At the DFT (r2SCAN) level, monoclinic Sc$_{3}$SiSe$_{2}$ (C2/c, monoclinic) shows a volume of the unit cell (Z = 4) of 491.8 Å³ and a volume per atom of 20.49 Å³. At the r2SCAN+U+rVV10 level, orthorhombic ScSiF$_{7}$ (Imma, orthorhombic) shows a volume of the unit cell of 467.3 Å³ and a number of atoms in the cell of 36. At the PBE+D3(BJ) level, trigonal Nb$_{2}$S$_{3}$Se (P3m1, trigonal) shows a volume of the unit cell of 116.0 Å³ and a number of formula units Z of 1. At the DFT (r2SCAN) level, orthorhombic CeTa$_{3}$O$_{9}$ (Pmmm, orthorhombic) shows a volume of the unit cell of 364.5 Å³ and a number of formula units Z of 2. According to r2SCAN+D4, orthorhombic WMoO$_{6}$ (Pmn2$_{1}$, orthorhombic) has a volume of the unit cell (16 atoms) of 200.3 Å³ and a volume per atom of 12.52 Å³. According to SevenNet-l3i5 (machine-learned potential), In7NAs6 (R3m) has a volume of the unit cell (hexagonal axes) of 1152 Å³ and a number of formula units Z of 3. At the AM05 level, tetragonal YCo$_{2}$Ge$_{2}$ (I4/mmm, tetragonal) shows a volume of the unit cell of 152.8 Å³ and a number of atoms in the cell of 10. At the Stillinger-Weber (force field) level, Hg3ZnSSe3 (R3m) shows a volume of the unit cell (hexagonal axes) of 623.0 Å³ and a number of formula units Z of 3. According to vdW-DF-C09, tetragonal HfMoNiSi$_{2}$ (I$\bar{4}$m2, tetragonal) has a volume of the unit cell of 149.9 Å³ and a number of atoms in the cell of 10. At the DFT (PBEsol) level, tetragonal PbMgSSe (P4/mmm, tetragonal) shows a volume of the unit cell of 93.92 Å³, a number of atoms in the cell of 4 and a volume per atom of 23.48 Å³. At the DFT (PBE) level, monoclinic ScGaAl$_{4}$N$_{6}$ (Cm, monoclinic) shows a volume of the unit cell of 274.5 Å³, a number of formula units Z of 2 and a volume per atom of 11.44 Å³. According to PET-MAD-S 1.6 (machine-learned potential), orthorhombic HfMoCN (Pmn2$_{1}$, orthorhombic) has a volume of the unit cell (8 atoms) of 92.09 Å³ and a volume per atom of 11.51 Å³. According to DFT (PBEsol), Sr2PdO4 (Cmmm) has a volume of the unit cell (14 atoms) of 229.7 Å³ and a volume per atom of 16.41 Å³. According to r2SCAN+rVV10, rhombohedral Au$_{12}$TlSn$_{6}$ (R$\bar{3}$, rhombohedral) has a volume of the unit cell (hexagonal axes, 57 atoms) of 1248 Å³ and a volume per atom of 21.89 Å³. At the SCAN level, CsInCl3 (Fm-3m) shows a volume of the unit cell (40 atoms) of 1325 Å³ and a volume per atom of 33.12 Å³. According to r2SCAN+U, triclinic MnFeF$_{6}$ (P$\bar{1}$, triclinic) has a volume of the unit cell of 99.20 Å³ and a number of atoms in the cell of 8.